Computed values

C10H12CuN8S2 (P21/c) by r²SCAN+rVV10 => elastic constant C44 6.4 GPa, elastic constant C55 5.2 GPa, elastic constant C66 13.4 GPa, elastic constant C15 -2.4 GPa, elastic constant C25 -0.2 GPa, elastic constant C35 -1.3 GPa
MgTi3N4 (Cmmm) by DFT (r2SCAN) => elastic constant C11 517 GPa, elastic constant C12 135 GPa, elastic constant C13 123 GPa, elastic constant C22 529 GPa, elastic constant C23 123 GPa, elastic constant C33 544 GPa
C12H18N8O6 (P-1) by r²SCAN+rVV10 => elastic constant C11 22.5 GPa, elastic constant C12 16.3 GPa, elastic constant C13 16.0 GPa, elastic constant C22 27.6 GPa, elastic constant C23 13.2 GPa, elastic constant C33 26.4 GPa
Ba2SiO4 (Pnma) by DFT (r2SCAN) => elastic constant C44 41.4 GPa, elastic constant C55 37.1 GPa, elastic constant C66 27.6 GPa
Sc3IrZn8 (R3m) by DFT (r2SCAN) => elastic constant C11 201 GPa, elastic constant C12 69.2 GPa, elastic constant C13 60.7 GPa, elastic constant C33 171 GPa, elastic constant C44 65.3 GPa, elastic constant C14 -3.8 GPa
TaMoB2 (Amm2) by DFT (r2SCAN) => elastic constant C44 237 GPa, elastic constant C55 199 GPa, elastic constant C66 255 GPa
CsAlBr4 (Pnma) by r²SCAN+rVV10 (remark: elastically unstable) => elastic constant C44 3.7 GPa, elastic constant C55 7.3 GPa, elastic constant C66 -0.5 GPa
Au8Zn (Immm) by DFT (r2SCAN) => elastic constant C44 10.5 GPa, elastic constant C55 24.0 GPa, elastic constant C66 22.9 GPa
C8H8Br2CdN2S2 (P-1) by r²SCAN+rVV10 => elastic constant C45 -0.4 GPa, elastic constant C46 -3.7 GPa, elastic constant C56 0.2 GPa
L12 ZrRh3 by DFT (r2SCAN) => elastic constant C11 345 GPa, elastic constant C12 173 GPa, elastic constant C44 151 GPa
KC2O4N5·2H2O (P1) by r²SCAN+rVV10 => elastic constant C11 30.1 GPa, elastic constant C12 21.2 GPa, elastic constant C13 18.3 GPa, elastic constant C22 23.1 GPa, elastic constant C23 20.6 GPa, elastic constant C33 38.2 GPa
Ti7As2S2 (Imm2) by DFT (r2SCAN) => elastic constant C55 99.4 GPa, elastic constant C66 116 GPa
LaMg4Cu (P-62m) by DFT (r2SCAN) => elastic constant C11 61.8 GPa, elastic constant C12 28.9 GPa, elastic constant C13 43.6 GPa, elastic constant C33 60.4 GPa, elastic constant C44 40.0 GPa
Na2HPO4·H2O (P-1) by DFT (r2SCAN) => elastic constant C44 18.1 GPa, elastic constant C55 21.5 GPa, elastic constant C66 25.0 GPa, elastic constant C14 -3.1 GPa, elastic constant C15 1.0 GPa, elastic constant C16 -6.4 GPa
ZnGa5Al6 (C2/m) by DFT (r2SCAN) => elastic constant C46 2.5 GPa
CuCoF6 (C2/m) by r²SCAN+U+rVV10 => elastic constant C46 1.8 GPa